LDA predicts that Rh3Zn2In [P4/mmm] has a volume of 13.8 Å³ per atom. r²SCAN predicts that Cs4Be3O5 [C2/c] has a volume of 18.7 Å³ per atom.